Task: estimate the HSE06 result for the (11-20) surface of Mg4IrPtIn2 in P-6m2 (9.2 Å film) (remark: doubtful: it includes the strain energy of another functional's geometry).
Answer: surface energy 1.05 J/m^2

Task: estimate the r2SCAN result for a (100) slab of La2MgPd4Al3 in P-4m2 (LaMgPd2Al termination above LaPd2Al2).
Answer: electron work function 3.69 eV

Q: What does B3LYP, of the electrons alone, at long wavelengths give for NaScTi7O16 in Pmm2?
A: The n_max − n_min is 0.688 and the n is 1.931.

Q: What does HSE06+SOC give for mobile holes (h⁺) in GeAs2O7 in P-1 (remark: The holes are so heavy that they may hop rather than move in bands, which the calculation assumes)?
A: The Seebeck coefficient (1e+18 cm⁻³ doping, 300 K) is 707 uV/K, the Seebeck coefficient (1e+19 cm⁻³ doping, 300 K) is 509 uV/K, the Seebeck coefficient (1e+20 cm⁻³ doping, 300 K) is 311 uV/K and the Seebeck coefficient (1e+21 cm⁻³ doping, 300 K) is 126 uV/K.

Task: estimate the r2SCAN+SOC result for mobile holes (h⁺) in hambergite (Be2(BO3)(OH)).
Answer: Seebeck coefficient (1e+18 cm⁻³ doping, 600 K) 724 uV/K, Seebeck coefficient (1e+19 cm⁻³ doping, 600 K) 526 uV/K, Seebeck coefficient (1e+20 cm⁻³ doping, 600 K) 328 uV/K and Seebeck coefficient (1e+21 cm⁻³ doping, 600 K) 141 uV/K

Q: What does r2SCAN with HSE06 band edges give for the point defect La(Ba) in cubic barium tin oxide (remark: further charges may be stable; Its formation energy is below zero at every Fermi level, so either the crystal takes up this defect in bulk, or a competing phase that would limit it isn't listed)?
A: The charge-state transition level (0/+) referenced to the VBM is 2.50 eV and the charge-state transition level (0/+) under the CBM is 0.01 eV.

Task: estimate the r2SCAN result for Sc6HfAl in P4/mmm.
Answer: nearest-neighbour spacing d(Sc–Sc) 3.15 Å, shortest Sc–Al bond length 3.19 Å and shortest Sc–Hf bond length 3.19 Å

Q: What does r2SCAN give for La8CoIrAu2 in P2/m?
A: The average Bader charge of La is 1.03 e, the average Bader charge of Co is -1.83 e, the average Bader charge of Ir is -2.30 e and the average Bader charge of Au is -2.04 e.

Task: estimate the r2SCAN result for MgPt8In2 in Immm.
Answer: ε_1 at 633 nm -8.4 and imaginary part of the dielectric function at 633 nm 22

Q: What does HSE06+D3 give for NaHgCdGaPo4 in I-4?
A: The magnetic moment per atom is 0.00 Bohr magnetons per atom.

Q: What does r2SCAN give for LaAu3F12 in R-3c?
A: The calculated lowest direct bandgap is 2.82 eV and the calculated E_g (with SOC) is 2.69 eV.

Task: estimate the r2SCAN+rVV10 with HSE06 band edges result for LaBi(100) on a Li3Sb(100) substrate, fit 3 (remark: this method failed a lab check: a barrier's change between two metals on one substrate).
Answer: Schottky barrier height for electrons 1.11 eV and Schottky barrier height for holes -0.0812 eV

Task: estimate the r2SCAN result for Ca3Ga4Ge6 in C2/m.
Answer: occupation n_4p per Ge atom 3.1 and centroid of the occupied Ge 4p PDOS (E_F = 0) -3.24 eV

Q: What does r2SCAN give for AgMgP2O7 in C2?
A: The magnetic moment per atom is 0.00 Bohr magnetons per atom.

Task: estimate the r2SCAN result for NbGeSb in P4/nmm.
Answer: modulus of elasticity in shear 92 GPa and E-modulus 224 GPa

Q: What does r2SCAN give for KBaHfNbO6 in F-43m?
A: The magnetic moment per atom is 0.00 Bohr magnetons per atom.

Q: What does r2SCAN give for Pd2Pt3Cu2 in C2/m?
A: The spectral extent of optical hyperbolicity is 0.00 eV and the average interband dielectric loss factor ε″ over the 800–2500 nm band is 65.

Q: What does r2SCAN+SOC give for mobile holes (h⁺) in Y4AgBiS8 in R3m?
A: The Seebeck coefficient (1e+18 cm⁻³ doping, 300 K) is 582 uV/K, the Seebeck coefficient (1e+19 cm⁻³ doping, 300 K) is 384 uV/K, the Seebeck coefficient (1e+20 cm⁻³ doping, 300 K) is 188 uV/K and the Seebeck coefficient (1e+21 cm⁻³ doping, 300 K) is 43 uV/K.

Task: estimate the r2SCAN result for Hf2PbGeO8 in Cmmm.
Answer: formation enthalpy -2.53 eV per atom

Task: estimate the r2SCAN result for Ca4InGa3 in Pmm2.
Answer: EFG V_zz (In) 12.9 ×10²¹ V/m², In quadrupolar asymmetry parameter η_Q 0.08, In NQCC (absolute value) 241 MHz and highest NQR transition frequency for In 40.1 MHz

Q: What does r2SCAN give for Sr4RhAg3 in R-3m?
A: The single-crystal elastic constant C33 is 61.09 GPa, the single-crystal elastic constant C44 is 16.43 GPa, the ν_H is 0.310, the longitudinal wave velocity of the polycrystalline aggregate is 3.135 km/s, the polycrystalline shear wave velocity is 1.645 km/s and the Debye temperature from elastic constants is 180.8 K.

Task: estimate the r2SCAN result for Ti2VGaC in P4/mmm.
Answer: magnetic moment per atom 0.00 Bohr magnetons per atom

Q: What does rVV10 give for Y4Ge2BrCl3 in Cm?
A: The formation enthalpy is -1.74 eV per atom.

Q: What does r2SCAN+rVV10 give for BiRhS in P213?
A: The r2SCAN phonon thermal conductivity in the a direction at room temperature from Boltzmann transport theory is 29.06 W/(m K), the lattice thermal conductivity along the b axis at room temperature (BTE, r2SCAN) is 29.06 W/(m K), the κ_L along c at room temperature (r2SCAN-BTE) is 29.06 W/(m K), the cutoff MFP giving half of the total lattice thermal conductivity at room temperature by the BTE with the r2SCAN meta-GGA is 446.8 nm, the average LTC at room temperature excluding isotope scattering, from r2SCAN Boltzmann transport calculations is 29.10 W/(m K) and the four-phonon contribution to the total scattering rate of heat-carrying phonons at room temperature (BTE, r2SCAN) is 5.7 %.

Task: estimate the r2SCAN result for SmBO3 in P-1.
Answer: average on-site force constant of Sm 232 N/m, average on-site force constant of B 620 N/m and average on-site force constant of O 315 N/m

Task: estimate the r2SCAN+U result for BaCr(BO3)2 in P-1 (remark: has imaginary modes; may be too low, without LO-TO splitting).
Answer: maximum phonon frequency 1333 cm⁻¹

Task: estimate the AMSET without the carriers' screening of phonons (r2SCAN's bands fitted to HSE06's, with spin-orbit coupling) result for Ca6Sn2NH in Fm-3m (temperature: 600, bands: hse06, carriers: holes, doping: 19).
Answer: AMSET thermopower at 600 K for 10¹⁹ cm⁻³ hole doping 417 uV/K, p-type PF_max (AMSET, 600 K) 25.5 μW/(cm K²), p-type PF_max (AMSET, best axis, 600 K) 25.5 μW/(cm K²), AMSET peak σS² along the most favorable axis divided by σS² along the least favorable axis at equal p-type doping and 600 K 1.0 and peak p-type ZT at 600 K with an assumed lattice thermal conductivity 0.89

Task: estimate the rev-vdW-DF2 result for WVSTe3 in P3m1.
Answer: formation enthalpy -0.34 eV per atom

Task: estimate the r2SCAN result for CsIF4 in I4/mcm.
Answer: electron effective mass for density of states calculations 1.1 mₑ, effective density of states in the conduction band at room temperature 2.8e+19 per cm³, energy offset of the second conduction band from the first 0.46 eV, effective hole mass 47 mₑ, density-of-states mass m_d* for holes 26 mₑ and VB effective density of states at room temperature 3.3e+21 per cm³

Task: estimate the HSE06 result for a (001) slab of MgScRhO4 in Imma (a half-occupied layer of Mg termination above Rh2O4, from the bulk band edges).
Answer: conduction band minimum below the vacuum level 1.95 eV

Q: What does PBEsol+DMFT give for ε-tetramanganese nitride?
A: The largest paramagnetic-state d-shell local moment at long times is 3.862 μB and the largest equal-time local magnetic moment of any d shell is 3.953 μB.

Q: What does r2SCAN+SOC give for ScVFe in Imma?
A: The μ_orb of Sc (spins ∥ a) is -0.002 μB, the μ_orb of V (spins ∥ a) is -0.018 μB, the scandium orbital moment m_orb for S ∥ c is -0.002 μB and the vanadium orbital moment m_orb for S ∥ c is -0.017 μB.